Computed values

Holes in RbAlO₂ (rubidium aluminate) [Fd3̄m, No. 227] was studied in r2SCAN+SOC, where its 300 K Seebeck coefficient when doped to 1e+18 carriers per cubic centimeter equals 760 μV K⁻¹, its 300 K Seebeck coefficient when doped to 1e+19 carriers per cubic centimeter equals 561 μV K⁻¹, its 300 K Seebeck coefficient when doped to 1e+20 carriers per cubic centimeter equals 363 μV K⁻¹ and its 300 K Seebeck coefficient when doped to 1e+21 carriers per cubic centimeter equals 165 μV K⁻¹. Holes in GeP₇ [P2₁/c, No. 14] was studied in HSE06+SOC, where its 300 K Seebeck coefficient when doped to 1e+18 carriers per cubic centimeter equals 444 μV K⁻¹, its 300 K Seebeck coefficient when doped to 1e+19 carriers per cubic centimeter equals 250 μV K⁻¹, its 300 K Seebeck coefficient when doped to 1e+20 carriers per cubic centimeter equals 90 μV K⁻¹ and its 300 K Seebeck coefficient when doped to 1e+21 carriers per cubic centimeter equals 23 μV K⁻¹. Holes in LaAg₂BiS₄ [P2/m, No. 10] was studied in HSE06+SOC, where its 300 K Seebeck coefficient when doped to 1e+18 carriers per cubic centimeter equals 441 μV K⁻¹, its 300 K Seebeck coefficient when doped to 1e+19 carriers per cubic centimeter equals 262 μV K⁻¹, its 300 K Seebeck coefficient when doped to 1e+20 carriers per cubic centimeter equals 152 μV K⁻¹ and its 300 K Seebeck coefficient when doped to 1e+21 carriers per cubic centimeter equals 39 μV K⁻¹. Within r2SCAN+SOC, holes in chalcopyrite ZnGeSb₂ [I4̄2d, No. 122] (remark: The undoped crystal's own electrons and holes change the coefficient by 10 μV/K or more up to 10¹⁸ per cm³ at 300 K, up to 10¹⁹ at 600 K and up to 10²⁰ at 900 K, and the second set's often at heavier doping and lower temperature too. Those values, of which some even have their sign reversed, hang on the gap, and on giving electrons and holes the same relaxation time. r2SCAN usually makes a gap too narrow. HSE06 gives these bands a gap of 0.47 eV) is found to have a 300 K Seebeck coefficient when doped to 1e+18 carriers per cubic centimeter of 170 μV K⁻¹, a 300 K Seebeck coefficient when doped to 1e+19 carriers per cubic centimeter of 179 μV K⁻¹ and a 300 K Seebeck coefficient when doped to 1e+20 carriers per cubic centimeter of 62 μV K⁻¹. Electrons in B4C [Cm] was studied in HSE06+SOC, where its 300 K Seebeck coefficient when doped to 1e+18 carriers per cubic centimeter equals -578 μV K⁻¹, its 300 K Seebeck coefficient when doped to 1e+19 carriers per cubic centimeter equals -381 μV K⁻¹, its 300 K Seebeck coefficient when doped to 1e+20 carriers per cubic centimeter equals -199 μV K⁻¹ and its 300 K Seebeck coefficient when doped to 1e+21 carriers per cubic centimeter equals -69 μV K⁻¹. Within r2SCAN+SOC, conduction-band electrons in Li₂P₂S₆ [C2/m, No. 12] is found to have a 300 K Seebeck coefficient when doped to 1e+18 carriers per cubic centimeter of -568 μV K⁻¹, a 300 K Seebeck coefficient when doped to 1e+19 carriers per cubic centimeter of -370 μV K⁻¹, a 300 K Seebeck coefficient when doped to 1e+20 carriers per cubic centimeter of -182 μV K⁻¹ and a 300 K Seebeck coefficient when doped to 1e+21 carriers per cubic centimeter of -60 μV K⁻¹. Conduction-band electrons in Ag₃Sn₂Si₃P₆ [I4̄3m, No. 217] was studied in r2SCAN+SOC (remark: The undoped crystal's own electrons and holes change the coefficient by 10 μV/K or more up to 10¹⁹ per cm³ at 600 K and up to 10²⁰ at 900 K, and the second set's often at heavier doping and lower temperature too. Those values hang on the gap, and on giving electrons and holes the same relaxation time. r2SCAN usually makes a gap too narrow. HSE06 gives these bands a gap of 0.49 eV), where its 300 K Seebeck coefficient when doped to 1e+18 carriers per cubic centimeter equals -478 μV K⁻¹, its 300 K Seebeck coefficient when doped to 1e+19 carriers per cubic centimeter equals -291 μV K⁻¹, its 300 K Seebeck coefficient when doped to 1e+20 carriers per cubic centimeter equals -124 μV K⁻¹ and its 300 K Seebeck coefficient when doped to 1e+21 carriers per cubic centimeter equals -49 μV K⁻¹. Within HSE06+SOC, holes in BaTeO4 [P21/c] is found to have a 300 K Seebeck coefficient when doped to 1e+18 carriers per cubic centimeter of 629 μV K⁻¹, a 300 K Seebeck coefficient when doped to 1e+19 carriers per cubic centimeter of 432 μV K⁻¹, a 300 K Seebeck coefficient when doped to 1e+20 carriers per cubic centimeter of 248 μV K⁻¹ and a 300 K Seebeck coefficient when doped to 1e+21 carriers per cubic centimeter of 126 μV K⁻¹.